Simulation summary

chalcopyrite ZnSiP2 [I-42d], +0.8% biaxial strain in the (001) plane / DFT-HSE06 / mean electron mass: 0.34 m_e; vs experiment: unstrained ZnSiP2 (I-42d): electron mass = 0.11 m_e
KLaBaF6 [P3] / DFT-r2SCAN (remark: doubtful) / mean electron mass: 4.28 m_e
C26H20N2O4Te4 [C2/c] / r2SCAN+D3(BJ) / mean electron mass: 2.00 m_e
CsKLiSb [P21/m], with the lattice vectors of CsRbLiSb / DFT-PBEsol / mean electron mass: 0.17 m_e
SnZn3Se2Te2 [Amm2] / LAK / mean electron mass: 0.31 m_e
InAl2GaAsPSb2 [P1], superlattice with 1/1 periodicity / EV93 (remark: doubtful) / mean electron mass: 0.19 m_e
RbGaCr2O8 [C2/m] / DFT-r2SCAN / mean electron mass: 4.20 m_e
MgCdO2 [P3m1] / r2SCAN, without spin-orbit coupling, over all directions / mean electron mass: 0.27 m_e
lorenzenite (Na2Ti2Si2O9) / DFT-r2SCAN / mean electron mass: 14.00 m_e
Sr2CuRuO6 [C2/m] / DFT-r2SCAN / mean electron mass: 3.70 m_e
BiScWO6 [P-31c] / DFT-r2SCAN / mean electron mass: 0.75 m_e
Li4CdN2 [C2/m], +1.2% (0001) biaxial strain / DFT-PBEsol (remark: doubtful) / mean electron mass: 0.62 m_e